{"formula": "Heusler Ru2MnSi", "sg": "Fm-3m", "xc": "vdW-DF-cx", "remark": "in its own antiferromagnetic order", "net spin moment [μB/atom]": 0.0}
{"formula": "Fe6AlSi5", "sg": "Immm", "case": "(001) surface, 5.8 Å film", "xc": "PBEsol", "net spin moment [μB/atom]": 0.3}
{"formula": "defect chalcopyrite HgGa2Te4", "sg": "#82", "xc": "r2SCAN", "net spin moment [μB/atom]": 0.0}
{"formula": "orthorhombic Fe5Rh3", "sg": "#65", "xc": "r2SCAN", "net spin moment [μB/atom]": 2.3}
{"formula": "triclinic C26H18Br4CuN4O2", "sg": "#2", "xc": "r²SCAN+rVV10", "net spin moment [μB/atom]": 0.0}
{"formula": "ZnPo", "sg": "F-43m", "xc": "HSE06+D3", "net spin moment [μB/atom]": 0.0}
{"formula": "orthorhombic Sc3Al8Ge", "sg": "#47", "xc": "r2SCAN", "net spin moment [μB/atom]": 0.0}
{"formula": "orthorhombic CoZnSn", "sg": "#63", "xc": "r2SCAN", "net spin moment [μB/atom]": 0.0}